DFT results

r²SCAN run on AlGa2Mn3 (space group P2/m) (remark: another spin order may be lower) finished: total spin moment = 8.50 μB per formula unit
r2SCAN+rVV10 run on stibnite-type bismuth trisulfide finished: total magnetic moment = 0.00 μB per formula unit